Within r²SCAN+rVV10, defect chalcopyrite HgAl2Te4 is found to have a total spin moment of 0.00 μB/formula unit.

CrNiSi2 (P21) was studied in r2SCAN, where its total spin moment equals 0.00 μB/formula unit.

Within r2SCAN, Co2BeB3 (P6/mmm) is found to have a total spin moment of 1.51 μB/formula unit.

PdPtHg2 (P4/mmm) was studied in r2SCAN, where its total spin moment equals 0.00 μB/formula unit.

KLaNbMoO6 (C2/c) was studied in r2SCAN, where its total spin moment equals 0.00 μB/formula unit.

Li2ScCu2Al (P4mm) was studied in PBE, where its total spin moment equals 0.00 μB/formula unit.

Within rSCAN, NaCoRhF6 (P312) is found to have a total spin moment of 3.00 μB/formula unit.

Within r2SCAN, Sr5Fe2BiO10 (I4/mmm) (remark: another spin order may be lower) is found to have a total spin moment of 8.95 μB/formula unit.

cubic perovskite SrFeO3 was studied in r2SCAN, where its total spin moment equals 4.0 μB/formula unit.

Ac8Sn4O3 (Pmm2) was studied in r²SCAN+rVV10, where its total spin moment equals 0.00 μB/formula unit.

Within PBEsol, W7Mo (Im-3m) is found to have a total spin moment of 0.00 μB/formula unit.

Within r²SCAN+U, NaMgMn(PO4)2 (Cm) is found to have a total spin moment of 0.00 μB/formula unit.

Within PBEsol, Pu2Zn3Ga (R-3m) (remark: another spin order may be lower) is found to have a total spin moment of 10.73 μB/formula unit.

Within r2SCAN, Pu4As3P (Pm-3m) (remark: doubtful: the cells may be in different spin or electronic states, so their differences needn't come from the stated change; another spin order may be lower) is found to have a total spin moment of 19.99 μB/formula unit.

Within r²SCAN+rVV10, Th2Se3S (P21/m) is found to have a total spin moment of 0.00 μB/formula unit.

TaMnIrRh (I-4m2) was studied in PBEsol, where its total spin moment equals 0.00 μB/formula unit.

V5MoFe4 (P4/mmm) was studied in vdW-DF2, where its total spin moment equals 2.73 μB/formula unit.

Ti2SiC (P63/mmc) was studied in r2SCAN, where its total spin moment equals 0.00 μB/formula unit.

BaCuTeF (P4/nmm) was studied in HSE06, where its total spin moment equals 0.00 μB/formula unit.

Within TM, ErSCl (Pmmn) (remark: other calculations of this phase find no net moment) is found to have a total spin moment of 3.0 μB/formula unit.

FrCrVF6 (Imma) was studied in r²SCAN+U, where its total spin moment equals 6.00 μB/formula unit.

Mn2RhB2 (Cmmm) was studied in HSE12s (remark: another spin order may be lower), where its total spin moment equals 8.60 μB/formula unit.

Within r2SCAN, V3CrRh (C2/m) is found to have a total spin moment of 0.6 μB/formula unit.

Within HSEsol, Ag16BiAl15Te8Se24 (P1) is found to have a total spin moment of 0.00 μB/formula unit.

Within r²SCAN+U+rVV10, V2ICl5 (P1) is found to have a total spin moment of 0.00 μB/formula unit.

Within r²SCAN+U, CsFeSi2O6 (P1) is found to have a total spin moment of 0.00 μB/formula unit.

Within r2SCAN, Li2SrEuP2 (P-3m1) is found to have a total spin moment of 7.00 μB/formula unit.

Within r2SCAN, Sr5Mn2N6 (C2/c) is found to have a total spin moment of 0.00 μB/formula unit.

PdPtI8 (Cmmm) was studied in rev-vdW-DF2, where its total spin moment equals 0.00 μB/formula unit.

Within r2SCAN, WFeB (Pnma) is found to have a total spin moment of 0.00 μB/formula unit.

austenitic Ni2MnGa was studied in LDA (VWN), where its total spin moment equals 4.05 μB/formula unit.

LuPt2Te6 (P-3m1) was studied in r2SCAN, where its total spin moment equals 0.00 μB/formula unit.